Simulation summary

| Formula | Space group | Case | Functional | Four-phonon scattering fraction for heat-carrying phonons at room temperature (BTE, HSE06) [%] | Phonon mean free path at 50% cumulative lattice thermal conductivity at room temperature (BTE, HSE06) [nm] |
|---|---|---|---|---|---|
| SrV2O5 | Pmmn | temperature: 300 | HSE06 | 6.6 | 23.7 |